Calculated properties

Task: estimate the r2SCAN meta-GGA result for LaTa2Fe9 (space group R-3m).
Answer: magnetic polarization J 1.27 T and spin polarization of the density of states at the Fermi level -9 %

Task: estimate the r2SCAN meta-GGA result for Y5Si2Sb (space group I4/mcm).
Answer: magnetic polarization J 0.11 T and spin polarization of the density of states at the Fermi level 57 %

Task: estimate the r2SCAN+rVV10 result for KLiNp2Cl8 (space group P-1).
Answer: magnetic polarization J 0.27 T

Task: estimate the r2SCAN meta-GGA result for low-temperature rhombohedral GaMo4S8.
Answer: magnetic polarization J 0.050 T

Q: What does r2SCAN meta-GGA give for CoPt5 (space group C2/m)?
A: The magnetic polarization J is 0.49 T and the spin polarization of the density of states at the Fermi level is -28 %.

Q: What does r2SCAN meta-GGA give for Na6PuO6 (space group R-3)?
A: The magnetic polarization J is 0.13 T.

Q: What does r2SCAN+U give for Hg2PuF8 (space group I-4)?
A: The magnetic polarization J is 0.28 T.

Task: estimate the r2SCAN+rVV10 result for Ba5Sb2P (space group C2/c).
Answer: magnetic polarization J 0.034 T and spin polarization of the density of states at the Fermi level 58 %

Q: What does r2SCAN meta-GGA give for SrLa2Ru (space group R3m)?
A: The magnetic polarization J is 0.013 T.

Q: What does r2SCAN meta-GGA give for Fe2Pt2Cu3 (space group C2/m)?
A: The magnetic polarization J is 0.88 T and the spin polarization of the density of states at the Fermi level is -39 %.

Task: estimate the r2SCAN+U result for Cs4Pu3O10 (space group P-1).
Answer: magnetic polarization J 0.29 T

Q: What does r2SCAN meta-GGA give for ZrNb2Co9 (space group R-3m)?
A: The magnetic polarization J is 1.03 T and the spin polarization of the density of states at the Fermi level is -41 %.